Within DFT-r2SCAN, Sr$_{3}$Ge$_{2}$O$_{7}$ [I4/mmm, tetragonal] is found to have a vibrational contribution to the entropy at 50 K of 11 J/(mol K), a vibrational contribution to the entropy at 100 K of 55 J/(mol K), a vibrational contribution to the entropy at 200 K of 160 J/(mol K), a vibrational contribution to the entropy at 298 K of 247 J/(mol K), a vibrational contribution to the entropy at 600 K of 432 J/(mol K) and a vibrational contribution to the entropy at 1000 K of 578 J/(mol K).

Hf$_{15}$Ti$_{16}$CoAl$_{16}$ [P$\bar{3}$m1, trigonal] (temperature: 300) was studied in PET-OMat, anharmonic (SCPH), at 300 K, on a structure that the potential relaxed and DFT didn't, where its MLIP-based SCPH volume V at T = 300 K equals 18.15 A^3/atom and its vibrational entropy at 300 K from SCPH with a machine-learning potential equals 1507 J/(mol K).

Ca$_{3}$La$_{2}$Ag$_{4}$ [P$\bar{3}$m1, trigonal] was studied in DFT-r2SCAN, where its hull distance equals 77 meV/atom, its cohesive energy per atom equals 3.04 eV per atom, its density of states at the Fermi level equals 0.73 per eV per atom, its unrenormalized Sommerfeld coefficient γ$_{0}$ equals 15.57 mJ/(mol K²) and its mass per unit volume equals 5.50 g/cm³.

Li2O [P-62m] was studied in r²SCAN, harmonic, at constant volume, where its harmonic vibrational heat capacity at 298 K calculated with r2SCAN equals 53.7 J/(mol K). Experiment gives Li2O (Fm-3m) a heat capacity of 54.1 J/(mol K) (298 K).

NbCoNiAl [F$\bar{4}$3m, cubic] (+1% uniaxial deformation along [111]) was studied in PBEsol+DMFT, where its Sommerfeld coefficient γ equals 18.156 mJ/(mol K²).

Within PBEsol+DMFT, Ni2CoCuIn2 [P3m1] (+3% biaxial strain in the (0001) plane, other dimensions held) is found to have a Sommerfeld coefficient γ of 22.476 mJ/(mol K²).

Within DFT-r2SCAN, Ta$_{4}$Mn$_{3}$Co [Pmmm, orthorhombic] is found to have a hull distance of 19 meV/atom, a cohesive energy per atom of 5.92 eV per atom, a density of states at the Fermi level of 0.29 per eV per atom, an unrenormalized Sommerfeld coefficient γ$_{0}$ of 5.44 mJ/(mol K²), a mass per unit volume of 13.84 g/cm³ and a formation enthalpy with spin-orbit coupling of -0.155 eV per atom.

A (10$\bar{1}$0) slab of Co$_{3}$AuSn$_{2}$ (slab thickness of about 11 Å, surface indexed in the ordered cell) was studied in PBEsol+DMFT, where its Sommerfeld coefficient γ equals 43.440 mJ/(mol K²).

Na$_{2}$Mg$_{2}$RuH$_{8}$ [Pbam, orthorhombic] was studied in DFT-r2SCAN, where its vibrational contribution to the entropy at 50 K equals 12 J/(mol K), its vibrational contribution to the entropy at 100 K equals 48 J/(mol K), its vibrational contribution to the entropy at 200 K equals 121 J/(mol K), its vibrational contribution to the entropy at 298 K equals 183 J/(mol K), its vibrational contribution to the entropy at 600 K equals 332 J/(mol K) and its vibrational contribution to the entropy at 1000 K equals 469 J/(mol K).

Within PBEsol+DMFT, ZrTiTe4 [P2/m] (-3% uniaxial strain along [001]) is found to have a Sommerfeld coefficient γ of 5.778 mJ/(mol K²).

Within DFT-r2SCAN, Ca$_{8}$Au$_{2}$Zn [Cm, monoclinic] is found to have a hull distance of 68 meV/atom, a cohesive energy per atom of 2.61 eV per atom, a density of states at the Fermi level of 0.68 per eV per atom, an unrenormalized Sommerfeld coefficient γ$_{0}$ of 17.7 mJ/(mol K²), a mass per unit volume of 3.62 g/cm³ and a formation enthalpy with spin-orbit coupling of -0.353 eV per atom.

Within PBEsol+DMFT, alpha-chromium (Cr) (-1% (001) biaxial strain) is found to have a Sommerfeld coefficient γ of 1.861 mJ/(mol K²). As measured, unstrained Cr (bcc, Im-3m) has a Sommerfeld coefficient of 1.4 mJ/(mol K²).

Y$_{2}$Au$_{5}$Zn$_{3}$ [Cmc2$_{1}$, orthorhombic] was studied in DFT-r2SCAN, where its hull distance equals 40 meV/atom, its cohesive energy per atom equals 3.58 eV per atom, its density of states at the Fermi level equals 0.42 per eV per atom, its unrenormalized Sommerfeld coefficient γ$_{0}$ equals 10.0 mJ/(mol K²), its mass per unit volume equals 11.87 g/cm³ and its formation enthalpy with spin-orbit coupling equals -0.616 eV per atom.

Within DFT-r2SCAN, CsAgH$_{2}$ [I$\bar{4}$2d, tetragonal] is found to have a Cv (T = 50 K) of 38.0 J/(mol K), a Cv (T = 100 K) of 55.2 J/(mol K), a Cv (T = 200 K) of 70.8 J/(mol K), a Cv (T = 298 K) of 77.6 J/(mol K), a Cv (T = 600 K) of 88.4 J/(mol K) and a Cv (T = 1000 K) of 94.4 J/(mol K).

Within PBEsol+DMFT, Fe$_{3}$PbSn$_{2}$ [P6/mmm, hexagonal] (remark: not the ground state) is found to have a Sommerfeld coefficient γ of 225.78 mJ/(mol K²).

Mn$_{3}$Pd$_{2}$Te$_{8}$ [C2/m, monoclinic] was studied in r²SCAN+rVV10, where its hull distance equals 95 meV/atom, its cohesive energy per atom equals 3.36 eV per atom, its density of states at the Fermi level equals 0.50 per eV per atom, its unrenormalized Sommerfeld coefficient γ$_{0}$ equals 15.3 mJ/(mol K²), its mass per unit volume equals 6.99 g/cm³ and its formation enthalpy with spin-orbit coupling equals -0.336 eV per atom.

Within r²SCAN, harmonic, at constant volume, VCoSi [Pnma] is found to have a harmonic vibrational heat capacity at 298 K calculated with r2SCAN of 63.0 J/(mol K).

Within PBEsol+DMFT, Cu$_{3}$Ni$_{3}$Sn$_{2}$ [Pm, monoclinic] (+1.2% (010) biaxial strain) is found to have a Sommerfeld coefficient γ of 11.624 mJ/(mol K²).

Within DFT-r2SCAN, Zn$_{5}$In [Cmmm, orthorhombic] is found to have a hull distance of 94 meV/atom, a cohesive energy per atom of 1.54 eV per atom, a density of states at the Fermi level of 0.30 per eV per atom, an unrenormalized Sommerfeld coefficient γ$_{0}$ of 4.32 mJ/(mol K²) and a mass per unit volume of 7.52 g/cm³.

Within r²SCAN+rVV10, RbTl$_{2}$U$_{3}$Se$_{8}$ [Cm, monoclinic] is found to have a hull distance of 71 meV/atom, a cohesive energy per atom of 4.44 eV per atom, a density of states at the Fermi level of 0.11 per eV per atom, an unrenormalized Sommerfeld coefficient γ$_{0}$ of 3.6 mJ/(mol K²), a mass per unit volume of 6.42 g/cm³ and a formation enthalpy with spin-orbit coupling of -1.210 eV per atom.

Within DFT-r2SCAN, Mg$_{3}$CdS$_{4}$ [P$\bar{4}$3m, cubic] is found to have a Cv (T = 50 K) of 41.6 J/(mol K), a Cv (T = 100 K) of 93.6 J/(mol K), a Cv (T = 200 K) of 155.2 J/(mol K), a Cv (T = 298 K) of 176.8 J/(mol K), a Cv (T = 600 K) of 193.6 J/(mol K) and a Cv (T = 1000 K) of 197.6 J/(mol K).

Within DFT-r2SCAN, ScZrPd$_{2}$ [P4/mmm, tetragonal] is found to have a hull distance of 58 meV/atom, a cohesive energy per atom of 5.22 eV per atom, a density of states at the Fermi level of 0.88 per eV per atom, an unrenormalized Sommerfeld coefficient γ$_{0}$ of 8.24 mJ/(mol K²) and a mass per unit volume of 7.93 g/cm³.

MnRh$_{3}$ [Pm$\bar{3}$m, cubic] was studied in DFT-r2SCAN, where its hull distance equals 6 meV/atom, its cohesive energy per atom equals 5.11 eV per atom, its density of states at the Fermi level equals 1.02 per eV per atom, its unrenormalized Sommerfeld coefficient γ$_{0}$ equals 9.60 mJ/(mol K²) and its mass per unit volume equals 11.01 g/cm³.

Within DFT-r2SCAN, VW$_{5}$Mo$_{4}$ [P4/mmm, tetragonal] is found to have a hull distance of 14 meV/atom, a cohesive energy per atom of 6.74 eV per atom, a density of states at the Fermi level of 0.45 per eV per atom, an unrenormalized Sommerfeld coefficient γ$_{0}$ of 10.6 mJ/(mol K²), a mass per unit volume of 14.5 g/cm³ and a formation enthalpy with spin-orbit coupling of -0.030 eV per atom.

Within DFT-r2SCAN, Rh$_{2}$CuGe [Fm$\bar{3}$m, cubic] is found to have a lowest optical-branch frequency at the BZ center (negative for an imaginary mode) of 180.2 cm^-1, an orientation-averaged linear thermal expansion coefficient α$_{L}$(300 K) of 10.57 ×10⁻⁶ K⁻¹, a mode-averaged Grüneisen parameter at T = 300 K of 2.384, a C$_{p}$(300 K) of 97.16 J/(mol K) and an entropy (298.15 K) of 130.36 J/(mol K).

Gd$_{3}$GaO$_{6}$ [Cmc2$_{1}$, orthorhombic] was studied in DFT-r2SCAN, where its Cv (T = 50 K) equals 37 J/(mol K), its Cv (T = 100 K) equals 91 J/(mol K), its Cv (T = 200 K) equals 165 J/(mol K), its Cv (T = 298 K) equals 201 J/(mol K), its Cv (T = 600 K) equals 235 J/(mol K) and its Cv (T = 1000 K) equals 244 J/(mol K).

Cr$_{2}$WF$_{8}$ [P$\bar{1}$, triclinic] was studied in r²SCAN+U, where its vibrational contribution to the entropy at 50 K equals 25 J/(mol K), its vibrational contribution to the entropy at 100 K equals 82 J/(mol K), its vibrational contribution to the entropy at 200 K equals 192 J/(mol K), its vibrational contribution to the entropy at 298 K equals 279 J/(mol K), its vibrational contribution to the entropy at 600 K equals 453 J/(mol K) and its vibrational contribution to the entropy at 1000 K equals 590 J/(mol K).

Li5Ce3S8 [R-3m] was studied in DFT-r2SCAN, where its hull distance equals 39 meV/atom, its cohesive energy per atom equals 4.54 eV per atom, its density of states at the Fermi level equals 0.80 per eV per atom, its unrenormalized Sommerfeld coefficient γ$_{0}$ equals 30.1 mJ/(mol K²) and its mass per unit volume equals 3.55 g/cm³.

Sc$_{2}$FeAl$_{4}$Ga$_{2}$ [I4/mmm, tetragonal] was studied in PBEsol+DMFT, where its Sommerfeld coefficient γ equals 13.284 mJ/(mol K²).

TaW$_{3}$ [Cm, monoclinic] was studied in DFT-r2SCAN, where its hull distance equals 14 meV/atom, its cohesive energy per atom equals 8.05 eV per atom, its density of states at the Fermi level equals 0.33 per eV per atom, its unrenormalized Sommerfeld coefficient γ$_{0}$ equals 3.12 mJ/(mol K²), its mass per unit volume equals 18.63 g/cm³ and its formation enthalpy with spin-orbit coupling equals -0.082 eV per atom.

Within r²SCAN+U, orthorhombic gadolinium manganite (GdMnO3) is found to have a vibrational contribution to the entropy at 50 K of 6.5 J/(mol K), a vibrational contribution to the entropy at 100 K of 25.0 J/(mol K), a vibrational contribution to the entropy at 200 K of 66.5 J/(mol K), a vibrational contribution to the entropy at 298 K of 102.5 J/(mol K), a vibrational contribution to the entropy at 600 K of 179.0 J/(mol K) and a vibrational contribution to the entropy at 1000 K of 240.5 J/(mol K).

Zr$_{2}$Cr$_{3}$Ir [R$\bar{3}$m, rhombohedral] was studied in PBEsol+DMFT, where its Sommerfeld coefficient γ equals 19.890 mJ/(mol K²).